Calculated properties

## Pt (110)/InSb (110)
r²SCAN+rVV10 results
shortest nearest-neighbor distance across the interface: 2.53 Å
potential step due to the interface dipole: 1.07 eV

## Ti6MnAs2 (P-62m)
r2SCAN meta-GGA results
modulus of rigidity: 76.2 GPa
E: 191 GPa
negative ratio of transverse to axial strain: 0.26
ρ_calc: 5.74 g/cm³
bulk modulus of elasticity: 127 GPa
universal anisotropic index: 0.36

## Li8PoO6 (R-3)
r2SCAN meta-GGA results
calculated energy gap: 3.63 eV

## TaSeS (R3m), 2/2 superlattice
rev-vdW-DF2 results
D(E) averaged from about 0.4 eV below to about 0.4 eV above E_F: 0.486 states/eV per atom

## Ba5P4 (Cmce)
HSE06+SOC results
intrinsic thermopower at 900 K: 408 μV/K

## La₄N₂SeS₂ (C2/m)
r²SCAN and r²SCAN+rVV10 results
highest polar LO phonon frequency: 593 cm^-1

## SrP₂O₆ (P2₁/c)
r2SCAN meta-GGA results
energy above the convex hull: 0.0 meV atom⁻¹
cohesive energy: 5.58 eV per atom
ρ_calc: 3.26 g/cm³
measured: SrP2O6 (amorphous): density = 3.2 g/cm³

## rocksalt BaO
diffusion Monte Carlo on cohesion (with LDA's fixed nodes) results
DMC cohesive energy: 5.04 eV per atom
measured: cohesive energy = 983 kJ/mol (298.15 K, enthalpy of atomisation at 298 K)